Calculated properties

Within r²SCAN, harmonic, orthorhombic Lu3SbO7 [Cmcm] is found to have a lowest optical phonon at Γ (negative if imaginary) by r2SCAN of 17 cm⁻¹, a highest phonon at Γ without the LO shift by r2SCAN of 820 cm⁻¹, a lowest phonon among the waves that double the cell (negative if imaginary) by r2SCAN of -11 cm⁻¹, a most imaginary phonon (negative, or 0 if there is none) by r2SCAN of -11 cm⁻¹ and a top of the phonon spectrum by r2SCAN of 820 cm⁻¹. monoclinic Ca5Zr3Ge7TeO28 [P2/m] was studied in r²SCAN, harmonic, where its lowest optical phonon at Γ (negative if imaginary) by r2SCAN equals -86 cm⁻¹, its highest phonon at Γ without the LO shift by r2SCAN equals 838 cm⁻¹, its lowest phonon among the waves that double the cell (negative if imaginary) by r2SCAN equals -82 cm⁻¹, its most imaginary phonon (negative, or 0 if there is none) by r2SCAN equals -86 cm⁻¹ and its top of the phonon spectrum by r2SCAN equals 844 cm⁻¹.